First-principles data

Sc3Sn2Si3 [P-62m] by PET-OMAD-S (machine-learned potential) => unit cell volume 156.0 Å³, number of atoms in the cell 8
monoclinic AgCNS by DFT-HSE06 => unit cell volume (32 atoms) 642.5 Å³
BaMg2Ge2 [I4/mmm] by DFT-r2SCAN => unit cell volume 247.2 Å³, number of formula units Z 2, volume per atom 24.72 Å³
MgZn3Se4 [P-43m] by DFT (LDA) => volume of the unit cell 185.8 Å³, number of formula units Z 1
LiNbO3-type ZnGeO3 [R3c] by DFT-HSE06 => cell volume (hexagonal axes) 283.9 Å³, number of formula units Z 6
B2 NiAl [Pm-3m] by TPSS => unit-cell volume 23.64 Å³, number of atoms in the cell 2
La3LuSe6 [Pnnm] by DFT-r2SCAN => unit cell volume (40 atoms) 1097 Å³
rock-salt ZnO [Fm-3m] by SevenNet-l3i5+D3(BJ) (machine-learned potential) => volume of the unit cell (Z = 4) 79.67 Å³
Fe3MoO6 [Pna21] by r2SCAN+U => volume of the unit cell (40 atoms) 447.2 Å³
NbAuIn [P63/mmc] by DFT-PBEsol => unit cell volume (6 atoms) 110.1 Å³
CsTlCaSi4O10 [P-1] by DFT-PBEsol => unit-cell volume 555.9 Å³, number of atoms in the cell 34, volume per atom 16.35 Å³
HgIn2S4 [Fd-3m] by DFT-r2SCAN => volume of the unit cell (Z = 8) 1310 Å³
Ge5C [Imm2] by SevenNet-l3i5 (machine-learned potential) (remark: doubtful: it relaxed to a cell whose proportions differ from the given one's by over 8%) => unit cell volume (12 atoms) 230.4 Å³
LiHf2N3 [P-3m1] by DFT-r2SCAN => volume of the unit cell (Z = 1) 68.67 Å³
SrSc2ZrO6 [P21/c] by DFT-PBEsol => volume of the conventional unit cell (20 atoms) 290.0 Å³, volume per atom 14.50 Å³
Cd2Zn3Se2Te3 [R3m] by DFT-PBEsol => unit cell volume (hexagonal axes, 30 atoms) 839.4 Å³
Mo by LAK => volume of the conventional unit cell 32.65 Å³, number of atoms in the cell 2
LaScO3 [P3m1] by DFT-r2SCAN => unit-cell volume (5 atoms) 69.44 Å³
Mo3WN8 [P-6m2] by DFT-PBEsol => conventional cell volume 112.0 Å³, number of formula units Z 1, volume per atom 9.335 Å³
Pb3CdTeSe3 [P4mm] by PET-OMAD-S (machine-learned potential) => conventional cell volume 226.6 Å³, number of formula units Z 1
Pb2MgSSe2 [Immm] by DFT-PBEsol => unit cell volume (Z = 2) 301.0 Å³
AlSb by DFT-PBEsol => unit-cell volume (8 atoms) 232.9 Å³, volume per atom 29.11 Å³
CsCl-type CsI by PET-OMAD-S (machine-learned potential) => cell volume 91.25 Å³, number of atoms in the cell 2
BaPbF4 [P4/mmm] by DFT-r2SCAN => conventional cell volume 111.1 Å³, number of atoms in the cell 6
CuMgBi [C2/m] by DFT-r2SCAN => volume of the conventional unit cell (12 atoms) 290.0 Å³
SrNb4O6 [P4/mmm] by DFT-r2SCAN => unit-cell volume (Z = 2) 282.7 Å³, volume per atom 12.85 Å³
Co2PtNi2 [R3m] by MACE-MPA-0 (machine-learned potential) => unit cell volume (hexagonal axes) 183.6 Å³, number of atoms in the cell 15
Ba4CuIr2O9 [P1] by r2SCAN+U => cell volume V (Z = 3) 736.3 Å³
LiSbO3 [R-3] by DFT-PBEsol => conventional cell volume (hexagonal axes, Z = 6) 342.0 Å³
Ca2Mg3Pd2 [C2/m] by r2SCAN+rVV10 => unit cell volume 315.4 Å³, number of atoms in the cell 14
rock-salt TiC [Fm-3m] by PET-MAD-S 1.6 (machine-learned potential) => conventional cell volume 82.01 Å³, number of atoms in the cell 8
CaCu5-type GdCo5 by DFT-PBEsol => unit cell volume 79.15 Å³, number of atoms in the cell 6